Computed values

Compound	Symmetry	Case	Method	Remark	Result
Li2Pb	Cmcm	-	DFT (r2SCAN)	-	minimum optical phonon frequency ω_min at the Γ point (imaginary modes negative) 27.60 cm⁻¹
Cd2Si2BiAs3	C2	-	DFT-PBEsol	-	average volume per atom 26 Å³ per atom
Sr10Si10O	Immm	-	DFT (r2SCAN)	-	g(EF) 0.28 per eV per atom
B19 TiNi	Pmma	-	HISS	without LO-TO splitting	ω_max(Γ) 288 cm⁻¹
Sc4As3Te	Cmmm	-	DFT (r2SCAN)	-	shear modulus 58.0 GPa; modulus of elasticity 142 GPa; Poisson coefficient 0.22; ρ 5.10 g/cm³; bulk modulus 86.1 GPa; universal anisotropy index A^U 0.42
dehydroxylated pyrophyllite (Al2Si4O11)	P-1	+0.75% strain applied along the [010] axis	rVV10	-	strain energy per atom 0.356 meV atom⁻¹; tension-positive uniaxial stress 1.156 GPa
Ca4AgSnN2	Amm2	-	LAK	-	D(E) averaged from about 0.2 eV below to about 0.2 eV above EF 0.241 states/eV per atom
In4AsPSb2	Cm	shear strain of +2.4% between the [010] and [100] directions	DFT-PBEsol	-	minimum optical phonon frequency ω_min at the Γ point (imaginary modes negative) 32.74 cm⁻¹